With DFT-r2SCAN, we obtain for Al2Ir2PdZnZr3 [Amm2] a stiffness coefficient c44 of 70.7 GPa, a stiffness coefficient c55 of 90.8 GPa and a stiffness coefficient c66 of 86.7 GPa.

Calculations on Mg3Nb6O11 [P-3m1] with HSE06 with spin–orbit coupling yield a Seebeck coefficient at zero doping and T = 600 K of -282 μV/K and a Seebeck coefficient at zero doping and T = 900 K of -177 μV/K.

With HSE06 with spin–orbit coupling, we obtain for n-type conduction in cubic double perovskite CaO6Sr2W a Seebeck coefficient α for a doping density of 1e+18/cm³ at 900 K of -777 μV/K, a Seebeck coefficient α for a doping density of 1e+19/cm³ at 900 K of -578 μV/K, a Seebeck coefficient α for a doping density of 1e+20/cm³ at 900 K of -380 μV/K and a Seebeck coefficient α for a doping density of 1e+21/cm³ at 900 K of -185 μV/K.

With DFT-r2SCAN, we obtain for Ga5Pd2Sc4 [P2/m] a real part of the dielectric function at 633 nm of -6.8 and an ε2 at 633 nm of 16.

Calculations on Au2CaF8 [P4/mcc] with DFT-r2SCAN yield a distance between the nearest gold and fluorine atoms of 1.93 Å and a distance between the nearest calcium and fluorine atoms of 2.35 Å.

With r2SCAN+U, we obtain for F17Mn12O7 [P1] a formation enthalpy of -2.57 eV/atom.

Calculations on Ag5Mg4Ta [P4/mmm] with DFT-PBEsol (remark: doubtful: two programs disagree under PBEsol) yield a 193 nm refractive index of 0.998.

Calculations on B3CoCr [Cmcm] with DFT-r2SCAN yield an average Bader volume of Cr of 8.0 Å^3, an average Bader volume of Co of 9.0 Å^3 and an average Bader volume of B of 7.1 Å^3.

Calculations on AsRbZn [P-6m2] with vdW-DF3-opt2 yield a calculated smallest direct gap of 0.256 eV.

Calculations on Fe3GeRh4 [P4/mmm] with DFT-r2SCAN yield a stiffness coefficient c11 of 311 GPa, a stiffness coefficient c12 of 144 GPa, a stiffness coefficient c13 of 196 GPa, a stiffness coefficient c33 of 276 GPa, a stiffness coefficient c44 of 119 GPa and a stiffness coefficient c66 of 118 GPa.

With r2SCAN+U, we obtain for Ca3Cr2LaO12Ti2 [P1] a stiffness coefficient c45 of -3.1 GPa, a stiffness coefficient c46 of 0.9 GPa and a stiffness coefficient c56 of 0.4 GPa.

Calculations on P41212 TeO2(100) on Fm-3m Ar(100) with r2SCAN+rVV10 yield a work per unit area to separate the interface into two free surfaces of 0.107 J/m2, a closest atomic contact across the interface of 3.32 Å and an interfacial dipole of -0.0424 eV.

With rVV10, we obtain for an In_Zn center (site 2 of 2) in NSbZn [Cm] (site fraction 1/10) (remark: doubtful: the average over energy may be far from the value at the Fermi level itself, and can even change the other way) a density of electronic states g(E) within roughly 0.4 eV on either side of the Fermi level of 0.168 states/eV per atom.

With DFT-r2SCAN, we obtain for As4BeGe2Zn [I-4] (calculated at 600 K) a heat-carrier mean free path (median) of 140 nm, a median group velocity vg of the heat carriers of 2.6 km s⁻¹ and a median lifetime of the phonons responsible for heat conduction of 44 ps.

Calculations on AsB5P3Sb [R3m] with DFT-HSE06 yield an electron effective mass m* of 0.31 m_0.

Calculations on C5H5O2N3 [P21/m] with r2SCAN+rVV10 yield a 2p orbital population per N atom (occupied states) of 3.3 and a normalized first moment of the occupied N 2p projected density of states about the VBM of -5.21 eV.

Calculations on HgLi4Sb2 [R-3m] with r2SCAN+rVV10 yield a volume of 25.6 Å³ per atom.

With DFT-r2SCAN, we obtain for Ca2BiVO6 [Cmc21] a modulus of elasticity in shear of 31.7 GPa, a modulus of elasticity of 82.4 GPa, a Poisson's ratio ν of 0.30, a D_calc of 4.93 g cm⁻³, a modulus of hydrostatic compression of 63.5 GPa and a universal anisotropy index (5G_V/GR + KV/KR − 6) of 1.5.

Calculations on AsI2Pu2 [P-3m1] with DFT-HSE06 yield a calculated band gap of 0.00 eV.

Calculations on La2N6P2Ti [R-3m] with DFT-HSE06 yield a calculated band gap of 1.95 eV.

Calculations on CuIr2Sc4Zn [R-3m] with DFT-r2SCAN yield an absorptive part of the interband relative permittivity at 0.5 eV of 37, an absorptive part of the interband relative permittivity at 0.75 eV of 48, an absorptive part of the interband relative permittivity at 1 eV of 28, an absorptive part of the interband relative permittivity at 1.25 eV of 16, an absorptive part of the interband relative permittivity at 1.5 eV of 11 and an absorptive part of the interband relative permittivity at 2 eV of 9.3.

Calculations on n-type conduction in AgPbSm [P6_3mc] with DFT-HSE06 yield a Seebeck coefficient α for a doping density of 1e+18/cm³ at 900 K of -28 μV/K, a Seebeck coefficient α for a doping density of 1e+19/cm³ at 900 K of -28 μV/K, a Seebeck coefficient α for a doping density of 1e+20/cm³ at 900 K of -31 μV/K and a Seebeck coefficient α for a doping density of 1e+21/cm³ at 900 K of -38 μV/K.

Calculations on omeiite (As2Os) with r2SCAN+rVV10 yield a formation enthalpy of -0.29 eV/atom.

Calculations on Cu2MgY2 [Cmmm] with DFT-r2SCAN yield a bare intraband plasma frequency ħω_p of 4.15 eV, a minimum unscreened ħω_p over polarizations of 2.60 eV, a lowest bulk plasmon energy of 12.12 eV, a localised surface plasmon Q factor (−ε1/ε2) for 633 nm light of 0.46, a solar absorptance of an opaque sample of 35 % and a visible transmittance T_vis at a film thickness of 10 nm of 35 %.